- CaTiF6 (calcium hexafluorotitanate) in C2/m, (100) surface, d_slab = 4.1 Å: HSE06 mean distance to the nearest neighbour 1.910 Å, distance between the film's outermost nuclei 3.592 Å, shortest distance between two atoms 1.796 Å
- In3BN3P in P3m1, +2% biaxial strain in the (11-20) plane: r2SCAN lowest optical phonon at the zone centre (negative if imaginary) 60.88 cm⁻¹
- Sc2TiGa9 in P4/mmm: r2SCAN interband ε2 (3 eV) 19, interband ε2 (5 eV) 11
- SmPd5Si in P4/mmm: r2SCAN energy of formation -0.81 eV/atom
- CaCo2Ge2 in P4/nmm: r2SCAN energy of formation -0.30 eV/atom
- Na6HfF12 in P-1: r²SCAN shifted to the HSE06 gap calculated onset above band gap 0.00 eV, onset of direct absorption at 10 per μm 2.26 eV, direct absorption at 589 nm 0.00 per μm, efficiency of an ideal solar cell 0.5 μm thick by direct absorption 17.8 %
- 1T-niobium ditelluride in P-3m1, -0.5% uniaxial deformation along [1-100]: HSE06+D3(BJ) lowest optical phonon at the zone centre (negative if imaginary) 122.2 cm⁻¹
- CdIn4P4Se in R3m, P on Se's site: DD-RSH-CAM transition level above valence band (0/-1) 0.06 eV, transition level below conduction band (0/-1) 1.28 eV
- W5Si3 (pentatungsten trisilicide) in I4/mcm: r2SCAN highest mode slope 3.3 cm-1/GPa, highest mode Gruneisen parameter 2.01, least Gruneisen parameter of modes from 50 cm-1 1.47, bulk modulus 287 GPa
- CaCoP2O7 in P21/c: r²SCAN+U energy above hull 0.0 meV/atom, density 3.43 g/cm³
- Ni6AgAu in P4/mmm, moments aligned ferromagnetically: HSE06 (remark: doubtful: the cell isn't fully relaxed) net moment 0.66 μB/atom
- Rb3CoCl5 in I4/mcm: r²SCAN+U+rVV10 largest spin moment within a sphere 2.57 μB